{"compound": "chalcopyrite CuInSe2", "space_group": "I-42d", "method": "HSE06 hybrid DFT", "unit cell volume [Å³]": 398.1, "number of formula units Z": 4}
{"compound": "cubic K2InBO4", "space_group": "F-43m", "method": "DFT (PBEsol)", "unit cell volume (32 atoms) [Å³]": 508.5}
{"compound": "Mg2PtCd", "space_group": "Fm-3m", "method": "r2SCAN meta-GGA", "unit cell volume [Å³]": 279.5, "number of atoms in the cell": 16, "volume per atom [Å³]": 17.47}
{"compound": "cubic La4O", "space_group": "Pm-3m", "method": "r2SCAN meta-GGA", "unit cell volume (5 atoms) [Å³]": 140.9}
{"compound": "rhombohedral NaVO2", "space_group": "R-3m", "method": "r2SCAN+U", "unit cell volume (hexagonal axes, Z = 3) [Å³]": 125.4}
{"compound": "tetragonal MgCdTe2", "space_group": "P4/mmm", "method": "MACE-MPA-0 (machine-learned potential)", "unit cell volume [Å³]": 112.5, "number of formula units Z": 1}
{"compound": "rhombohedral La4Fe2GaAlO12", "space_group": "R32", "method": "HSE06 hybrid DFT", "unit cell volume (hexagonal axes, 120 atoms) [Å³]": 1402}
{"compound": "tetragonal MgTiCu4In2", "space_group": "P4/mmm", "method": "DFT (PBEsol)", "unit cell volume (8 atoms) [Å³]": 120.2}